- Cs4Au3As (Pmm2): r²SCAN interband ε2 (0.5 eV) 0.03, interband ε2 (0.75 eV) 0.27, interband ε2 (1 eV) 0.90, interband ε2 (1.25 eV) 1.1, interband ε2 (1.5 eV) 7.5, interband ε2 (2 eV) 8.0
- Al6Ir5 (Immm, orthorhombic): r²SCAN interband ε2 (0.5 eV) 44, interband ε2 (0.75 eV) 42, interband ε2 (1 eV) 21, interband ε2 (1.25 eV) 14, interband ε2 (1.5 eV) 15, interband ε2 (2 eV) 21
- Al2Ga2SrBa (P4mm, tetragonal): r²SCAN interband ε2 (3 eV) 16, interband ε2 (5 eV) 4.7
- Fe5Rh3 (Cmmm): r²SCAN interband ε2 (0.5 eV) 39, interband ε2 (0.75 eV) 58, interband ε2 (1 eV) 40, interband ε2 (1.25 eV) 29, interband ε2 (1.5 eV) 25, interband ε2 (2 eV) 24
- MnNdGeH (P4/nmm, tetragonal): r²SCAN interband ε2 (0.5 eV) 15, interband ε2 (0.75 eV) 15, interband ε2 (1 eV) 14, interband ε2 (1.25 eV) 24, interband ε2 (1.5 eV) 24, interband ε2 (2 eV) 18
- Ag4As (I4/m, tetragonal): r²SCAN interband ε2 (3 eV) 9.5, interband ε2 (5 eV) 5.9
- SrLaAu (Cmcm): r²SCAN interband ε2 (3 eV) 5.4, interband ε2 (5 eV) 4.1
- In4SrBa (P-6m2, hexagonal): r²SCAN interband ε2 (0.5 eV) 6.3, interband ε2 (0.75 eV) 11, interband ε2 (1 eV) 23, interband ε2 (1.25 eV) 27, interband ε2 (1.5 eV) 53, interband ε2 (2 eV) 28